r2SCAN+rVV10 gives a neutral Mg vacancy defect in ordered Mg0.75Cd0.25Se (space group P-43m) a total magnetic moment change ΔM upon vacancy formation of 0.00 μB. r²SCAN predicts that a neutral N vacancy defect in ZnTi6N4 (space group Cmcm) has a total magnetic moment change ΔM upon vacancy formation of 0.00 μB. r²SCAN gives a neutral N vacancy defect in Mn5FeCr6N12 (space group Cmmm) a total magnetic moment change ΔM upon vacancy formation of 0.47 μB. r²SCAN gives a neutral N vacancy in Hf5N2 (space group C2/c) a total magnetic moment change ΔM upon vacancy formation of 0.00 μB. r2SCAN+rVV10 gives a neutral Sb vacancy in TbSbTe3 (space group R3m) (remark: 4f moments left out) a total magnetic moment change ΔM upon vacancy formation of 0.00 μB. r²SCAN predicts that a neutral O vacancy defect in Sc2Ge2O7 (scandium pyrogermanate) (space group Fd-3m) has a total magnetic moment change ΔM upon vacancy formation of 0.00 μB. r2SCAN+rVV10 gives a neutral Zn vacancy defect in MgZn2As2 (space group P-3m1) a total magnetic moment change ΔM upon vacancy formation of 0.00 μB. r²SCAN predicts that a neutral N vacancy defect in Mg3AsN (space group Pnma) has a total magnetic moment change ΔM upon vacancy formation of 0.00 μB. r²SCAN gives a neutral Se vacancy defect in Ra3Ge4Se (space group I4/mcm) a total magnetic moment change ΔM upon vacancy formation of 0.29 μB. r²SCAN gives a neutral Mo vacancy defect in orthorhombic aluminum molybdate a total magnetic moment change ΔM upon vacancy formation of 2 μB. r²SCAN gives a neutral O vacancy in NaBa2IrO6 (space group Fm-3m) a total magnetic moment change ΔM upon vacancy formation of 0.17 μB. r²SCAN predicts that a neutral Mn vacancy defect in MnFeCo2Al4 (space group R-3m) has a total magnetic moment change ΔM upon vacancy formation of 2.64 μB.